formula	method	interface energy [J/m²]
MgB₂/β-Ga₂O₃(001)	DFT (r2SCAN)	-1.55
NiP on c-BN(110)	DFT (r2SCAN)	3.62
La3Se4 on N-terminated diamond(001)	DFT (r2SCAN)	2.37
YRh₂/BeTe(001)	DFT (r2SCAN)	0.00